crystal & space group & method & result \\
\hline
Pd3GeSi2 & P4/mmm & DFT (r2SCAN) & unit-cell volume (Z = 1) 88.97 Å³ \\
H4 Np1 Y1 & P4/mmm & DFT (PBEsol) & volume of the unit cell (Z = 1) 68.86 Å³; volume per atom 11.48 Å³ \\
Ag2SnFCl5 & I4mm & PET-MAD-S 1.6 (machine-learned potential) & unit cell volume (18 atoms) 529.8 Å³ \\
Mo10CuRhAl4 & I-42m & DFT (PBEsol) & unit cell volume 470.0 Å³; number of atoms in the cell 32 \\
MnBO3 & R-3 & r2SCAN+rVV10 & unit cell volume (hexagonal axes) 266.7 Å³; number of formula units Z 6; volume per atom 8.890 Å³ \\
Ni3 Sb2 Te1 Y3 & Imm2 & DFT (PBE) & conventional cell volume (18 atoms) 386.6 Å³ \\
P2 Sc1 Ti1 & R-3m & DFT (PBEsol) & unit cell volume (hexagonal axes, 12 atoms) 196.7 Å³ \\
Hf4 Ta1 Zn3 & P4/mmm & DFT (r2SCAN) & unit cell volume (8 atoms) 147.1 Å³ \\
O1 Zr4 & Cmce & DFT (r2SCAN) & cell volume (20 atoms) 383.8 Å³ \\
As1 Rb3 Se4 & I-43m & DFT (LDA) & unit-cell volume 505.3 Å³; number of atoms in the cell 16 \\
Mo2 N1 & P42/mnm & PET-MAD-S 1.6 (machine-learned potential) & unit cell volume 73.79 Å³; number of atoms in the cell 6; volume per atom 12.30 Å³ \\
Mn1 Zn5 Zr6 & Immm & DFT (r2SCAN) & unit cell volume 431.6 Å³; number of formula units Z 2 \\
AuCu & Amm2 & DFT (PBE) & unit cell volume (4 atoms) 63.73 Å³ \\
Nb1 O4 Ta1 & Cmmm & DFT (r2SCAN) & volume of the conventional unit cell 141.1 Å³; number of formula units Z 2 \\
Ge1 Ni1 Pt1 Si1 & P21/m & DFT (r2SCAN) & unit cell volume (Z = 2) 114.1 Å³; volume per atom 14.26 Å³ \\
In1 Rh2 Sc1 & Fm-3m & hybrid DFT (HSE06) & volume of the unit cell (Z = 4) 259.9 Å³; volume per atom 16.24 Å³ \\
C14 HfFe2 & P63/mmc & DFT (PBE) & volume of the unit cell 171.5 Å³; number of formula units Z 4 \\
Ni1 Sn1 & C2/m & SG4 & conventional cell volume (Z = 8) 258.2 Å³ \\
F5 Ga1 K2 & P4/mmm & DFT (r2SCAN) & unit cell volume (8 atoms) 134.7 Å³; volume per atom 16.84 Å³ \\
Lu4 S3 Te3 & Pm & hybrid DFT (HSE06) & conventional cell volume 294.1 Å³; number of formula units Z 1; volume per atom 29.41 Å³ \\
C2 Cs1 Pt1 Rb1 & P3m1 & r2SCAN+rVV10 & volume of the unit cell 135.8 Å³; number of atoms in the cell 5 \\
ordered HgS0.5Te0.5 & Cm & DFT (PBEsol) & cell volume 953.7 Å³; number of atoms in the cell 32 \\
C2H7ClN4O4Te & P-1 & MACE-MPA-0+D3(BJ) (machine-learned potential) & volume of the unit cell (38 atoms) 454.4 Å³; volume per atom 11.96 Å³ \\
α-quartz SiO2 & P3121 & rigid-ion Morse (force field) & unit cell volume 114.1 Å³; number of formula units Z 3; volume per atom 12.68 Å³ \\
Ir1 Sb1 Te1 & P21/c & revTPSS & unit cell volume 273.8 Å³; number of atoms in the cell 12 \\
Ag3 Au1 Ca1 In2 Mg1 & Cm & DFT (r2SCAN) & unit cell volume 322.8 Å³; number of formula units Z 2; volume per atom 20.18 Å³ \\
zinc-blende Si0.5Ge0.5 & - & DFT (PBEsol) & unit-cell volume (8 atoms) 169.7 Å³ \\
Cu4 Si3 & R-3m & DFT (r2SCAN) & unit cell volume (hexagonal axes, 231 atoms) 3232 Å³ \\
spinel-type Fe2AlO4 & - & DFT (PBE) & volume of the unit cell (56 atoms) 581.8 Å³ \\
As1 N2 Pa2 & P-3m1 & DFT (r2SCAN) & unit-cell volume 89.40 Å³; number of formula units Z 1; volume per atom 17.88 Å³ \\
Ti3Pt3Ge2C & I-4m2 & PET-OMAD-S (machine-learned potential) & unit cell volume 291.4 Å³; number of atoms in the cell 18 \\
Al4 Ni2 Pt1 Ti1 & R3m & SevenNet-0 (machine-learned potential) & cell volume (hexagonal axes, Z = 3) 327.3 Å³ \\